DFT results

Task: estimate the DFT (r2SCAN) result for ZrTiPt2Sn2 (Pm, no. 6).
Answer: electron occupation of the 5s subshell per tin atom 1.4, occupied Sn 5s band center relative to the valence band maximum -7.64 eV, electron occupation of the 5p subshell per tin atom 3.1 and occupied Sn 5p band center relative to the valence band maximum -2.76 eV